First-principles data

formula & space group & method & remark & result \\
\hline
tetragonal La$_{2}$In$_{3}$Sn$_{3}$ & P4mm, tetragonal & r2SCAN & - & magnetic moment 0.00 μB per formula unit \\
rhombohedral ThCl (thorium monochloride) & R-3m, rhombohedral & r2SCAN & - & total spin moment 0.00 μB/formula unit \\
orthorhombic Ti$_{6}$Mn$_{5}$Ru & Immm, orthorhombic & r2SCAN & - & net moment per formula unit 4.54 μB \\
triclinic C$_{8}$H$_{10}$CoN$_{4}$O$_{6}$S$_{2}$ & P-1, triclinic & r2SCAN+rVV10 & - & magnetic moment 3.00 μB/formula unit \\
tetragonal Nd$_{2}$Rh$_{2}$Pd$_{4}$B & P4/mmm, tetragonal & r2SCAN & 4f moments left out & magnetic moment 0.00 μB/formula unit \\
orthorhombic FeNi$_{4}$ & Immm, orthorhombic & r2SCAN & - & total spin moment 5.78 μB/formula unit \\
triclinic Lu$_{2}$HgS$_{4}$ & P-1, triclinic & r2SCAN & - & magnetic moment per formula unit 0.00 μB \\
rhombohedral Be$_{2}$(BO$_{3}$)Br & R32, rhombohedral & r2SCAN+rVV10 & - & magnetic moment per formula unit 0.00 μB \\
cubic ZrMnZn$_{4}$ & F-43m, cubic & PBEsol & - & magnetic moment per formula unit 1.00 μB \\
Ti$_{2}$Nb$_{2}$AlC$_{3}$ MAX phase & - & r2SCAN & - & total magnetic moment 0.00 μB per formula unit \\
L12 triiron aluminide & - & r2SCAN & - & total spin moment 7.20 μB/formula unit \\
monoclinic BaIBr$_{2}$ & C2/m, monoclinic & r2SCAN+rVV10 & - & total spin moment per formula unit 0.00 μB \\